hybrid DFT (HSE06) gives CoFeO(PO4) (space group C2/c) a unit-cell volume (32 atoms) of 352.6 Å³.

DFT-PBEsol gives Be3Zn2S5 (space group R3m) a unit-cell volume (hexagonal axes) of 484.9 Å³, a number of atoms in the cell of 30 and a volume per atom of 16.16 Å³.

DFT-PBE gives HfZr5N6 (space group P-6m2) a cell volume of 145.7 Å³, a number of atoms in the cell of 12 and a volume per atom of 12.14 Å³.

hybrid DFT (HSE06) gives Pb3HgS4 (space group P-43m) a unit cell volume of 266.6 Å³, a number of atoms in the cell of 8 and a volume per atom of 33.32 Å³.

DFT-PBE predicts that HgCuSTe (space group R3m) has a unit cell volume (hexagonal axes, Z = 6) of 617.5 Å³.

r2SCAN+SOC predicts that In2Ga4N3Sb3 (space group P3m1) has a cell volume (Z = 1) of 251.1 Å³.

MACE-MPA-0+D3(BJ) (machine-learned potential) predicts that Sn2CO6 (space group C222) (remark: doubtful: it relaxed to a cell whose proportions differ from the given one's by over 8%) has a volume of the unit cell (18 atoms) of 297.1 Å³.

r2SCAN+D3(BJ) gives InBAsBi (space group R3m) a cell volume (hexagonal axes, Z = 3) of 264.3 Å³.

r2SCAN+rVV10 gives Bi2CuHfS5 (space group Cmc2_1) a cell volume V (Z = 4) of 773.6 Å³.

DFT (r2SCAN) gives K2In2B2P4O16(OH)2 (space group P-1) a volume of the conventional unit cell (30 atoms) of 360.9 Å³.

DFT (r2SCAN) gives BaIrSi3 (space group I4mm) a cell volume V (Z = 2) of 193.9 Å³.

DFT (r2SCAN) predicts that CoAsTe (space group Pbca) has a unit cell volume (Z = 16) of 879.4 Å³.

r2SCANh predicts that CuMg23Cd7GaO32 (space group P1) has a conventional cell volume of 810.2 Å³, a number of atoms in the cell of 64 and a volume per atom of 12.66 Å³.

PBE+D3(BJ) predicts that HgSiCS (space group P3m1) has a unit-cell volume of 62.76 Å³, a number of formula units Z of 1 and a volume per atom of 15.69 Å³.

r2SCAN+SOC gives LaPt2CuSi2 (space group P-3m1) a volume of the unit cell of 106.5 Å³, a number of atoms in the cell of 6 and a volume per atom of 17.75 Å³.

MS-B86bl predicts that AlSiO3 (space group P-31m) has a unit cell volume (10 atoms) of 109.8 Å³.